NdZnAsO(1 0 1) slab (P4/nmm), top layer As, then ZnO, from the bulk band edges / r²SCAN (remark: 4f levels left out) / E$_{vac}$ − E$_{VBM}$ 4.8 eV
Y3BiO3 (C2/m), (100) surface, ending in O over YBi, from the bulk band edges / HSE / E$_{vac}$ − E$_{VBM}$ 2.7 eV